Computed values

- LiVO$_2$F$_2$ (space group P2$_1$/c): r2SCAN meta-GGA conventional cell volume (Z = 4) 247.4 Å³
- Cd$_2$Sn$_2$AsP$_3$ (space group Pc): DFT (PBE) conventional cell volume (16 atoms) 433.6 Å³, volume per atom 27.10 Å³
- AsNO (space group Cc): r2SCAN meta-GGA conventional cell volume 178.9 Å³, number of atoms in the cell 12
- MgTaPt$_2$ (space group Pmm2): r2SCAN meta-GGA conventional cell volume 64.39 Å³, number of atoms in the cell 4
- iron thiophosphate (FePS$_3$) (space group C2/m): r²SCAN+rVV10 conventional cell volume (20 atoms) 387.2 Å³
- BaCd2Sb2 (space group P-3m1): DFT (PBEsol) conventional cell volume (Z = 1) 157.3 Å³, volume per atom 31.45 Å³
- LaZr$_2$Ir$_2$ (space group I4/mmm): PET-MAD-S 1.6 (machine-learned potential) conventional cell volume (Z = 2) 228.0 Å³
- FrMo$_3$O$_8$ (space group P-3m1): r²SCAN+U conventional cell volume 245.8 Å³, number of formula units Z 1
- K$_3$YPu$_2$S$_6$ (space group C2/m): r²SCAN+rVV10 conventional cell volume (Z = 2) 632.9 Å³, volume per atom 26.37 Å³
- Ti$_2$CrIr$_2$NiAl$_2$ (space group P-4m2): r2SCAN meta-GGA (remark: doubtful) conventional cell volume 109.9 Å³, number of atoms in the cell 8
- SrCoScO5 (space group C2/c): r²SCAN+U conventional cell volume (32 atoms) 455.7 Å³
- Fe12ThO20 (space group F23): r²SCAN+U conventional cell volume 1936 Å³, number of formula units Z 4, volume per atom 14.67 Å³
- Ge2SSe (space group Pmn21): rev-vdW-DF2 conventional cell volume 178.3 Å³, number of formula units Z 2
- Ga$_3$PAs$_2$ (space group C2/c): DFT (PBEsol) conventional cell volume 429.7 Å³, number of formula units Z 4
- Ti$_3$NbC$_4$ (space group R-3m): r²SCAN-L conventional cell volume (hexagonal axes) 251.0 Å³, number of formula units Z 3, volume per atom 10.46 Å³
- Ni$_{16}$Sn$_{15}$GeO$_{48}$ (space group R3): HSE06 hybrid DFT conventional cell volume (hexagonal axes) 2642 Å³, number of formula units Z 3